Calculated properties

Task: estimate the HSE06 result for $\mathrm{Cl_{i}}$ diffusion in ZnTe (F$\bar{4}$3m, no. 216) (zinc-blende, singly negative).
Answer: E$_{mig}$ for 3D diffusion 1.03 eV